Computed values

formula, symmetry, system, theory, remark, result
MgIrO4, Pnc2, -, r²SCAN, -, mean phonon frequency (Mg) 313 cm-1; mean phonon frequency (Ir) 204 cm-1; mean phonon frequency (O) 472 cm-1
Mo6Ga31, P-1, -, r²SCAN, -, states at the Fermi level per eV per atom of its element (Mo 4d) 0.55; states at the Fermi level per eV per atom of its element (Ga 4s) 0.035; states at the Fermi level per eV per atom of its element (Ga 4p) 0.21
Rb2VCl4Br2, I4/mmm, "Cs substituting for Rb, 1 in 8", r²SCAN, "doubtful: the cells may be in different spin or electronic states, so their differences needn't come from the stated change", density of states within about 0.4 eV of the Fermi level 0.157 states/eV per atom; largest spin moment on one atom 1.005 μB
monoclinic C₆H₈AgN₃O₂, P2₁, -, r2SCAN+rVV10 shifted to the HSE06 gap, -, refractive index at long wavelengths 1.75; electronic permittivity 3.06; refractive index at 589 nm 1.78; birefringence at long wavelengths 0.188; birefringence at 589 nm 0.203; Abbe number 38
trigonal AgCrIrO₆, P3̄1c, -, r²SCAN, -, net moment 0.0 μB/atom
hexagonal Ti₅MnSn₃, P6₃/mcm, -, r²SCAN, -, "sizes of spin moments (with spin-orbit coupling, Mn) 2.02 μB"
RbSmTe2, R-3m, at 300 K, r2SCAN+rVV10, -, median free path (heat carriers) 16 nm; median speed (heat carriers) 1.5 km/s; median lifetime (heat carriers) 10 ps
Pd2SBr2, I41/amd, -, HSE, -, calculated band gap 2.0 eV
hexagonal Zr₆RhSe₂, P6̄2m, -, r²SCAN, -, interband ε2 (3 eV) 13; interband ε2 (5 eV) 8.3
LaMgPdGe2, I-4m2, -, r²SCAN, -, quadrupole coupling size (Mg) 2.21 MHz; highest NQR line (Mg) 0.664 MHz; field gradient Vzz (Pd) -1.88 ×10²¹ V/m²; field gradient's asymmetry (Pd) 0.00; quadrupole coupling size (Pd) 30.0 MHz; highest NQR line (Pd) 8.99 MHz
Y10SiSb5, Pmc21, -, r2SCAN+rVV10, -, states at Fermi level with spin-orbit coupling 0.68 per eV per atom
Rb2USCl5, I4mm, -, r2SCAN+U, -, largest spin moment within a sphere 1.14 μB
monoclinic C₇H₁₃CoN₆, P2₁/m, -, r2SCAN+rVV10, -, electron density of states mass 13 m_e; effective density of conduction states at 300 K 1.2e+21 per cm³; distance to the next conduction band 0.00 eV; hole mass 5.0 m_e; hole density of states mass 6.5 m_e; effective density of valence states at 300 K 4.1e+20 per cm³
trigonal palladium trifluoride(101̄0) surface, P321, 15.6 Å slab, r2SCAN+SOC, -, work function 8.1 eV
tetragonal Ca₅Cu₂Ga, I4/mcm, -, r²SCAN, -, resistivity at 300 K (a) 57 μΩ cm; resistivity at 300 K (c) 60 μΩ cm
orthorhombic La₃Pd₂Sn₇, Cmmm, -, r²SCAN, -, nearest neighbours (Pd–Sn) 2.60 Å; nearest neighbours (La–Sn) 3.32 Å
tetragonal Ca₂Rh₄GaGe₃, P4̄m2, -, r²SCAN, -, states at the Fermi level per eV per atom of its element (Ca 3d) 0.30; states at the Fermi level per eV per atom of its element (Rh 4d) 0.43; states at the Fermi level per eV per atom of its element (Ga 4s) 0.065; states at the Fermi level per eV per atom of its element (Ga 4p) 0.42; states at the Fermi level per eV per atom of its element (Ge 4s) 0.049; states at the Fermi level per eV per atom of its element (Ge 4p) 0.36
monoclinic Y₂Br₅, P2₁/m, -, HSE, -, calculated least direct gap 1.15 eV
gallium nitride, -, Sn–Zn complex (Sn_Ga–Zn_Ga), HSE, -, binding energy (positive if they attract) (Fermi level at the valence band's top) 0.15 eV; binding energy (positive if they attract) (Fermi level at mid-gap) 0.49 eV; binding energy (positive if they attract) (Fermi level at the conduction band's bottom) 0.49 eV; binding energy (positive if they attract) (between neutral defects) 3.35 eV
tetragonal Pd₁₇In₄Se₄, I4/m, -, r²SCAN, -, calculated band gap 0.0 eV
CaRuGa4, Pmma, -, r²SCAN, -, interband ε2 (3 eV) 16; interband ε2 (5 eV) 10
HfVGe, I4/mmm, -, "PBEsol+DMFT at 600 K with a fixed double counting, paramagnetic", -, "paramagnet's gap by DMFT 0.0 eV; mass enhancement by DMFT 1.23; electronic heat capacity coefficient γ by DMFT, per formula unit 4.9 mJ/(mol K²); instantaneous local moment by DMFT 1.869 μB; lasting local moment by DMFT 0.23 μB"
MgZrCuAu, F-43m, -, r²SCAN, -, wavelength (dip in reflectance) 620 nm; reflectance (dip in reflectance) 45 %
PrPtSn, P-62m, -, r²SCAN, -, "electrons per atom (filled shells, Pr 5d) 2.2; band centre from the Fermi level (filled shells, Pr 5d) -2.85 eV; electrons per atom (filled shells, Pt 5d) 9.0; band centre from the Fermi level (filled shells, Pt 5d) -3.64 eV; electrons per atom (filled shells, Sn 5s) 1.4; band centre from the Fermi level (filled shells, Sn 5s) -7.92 eV"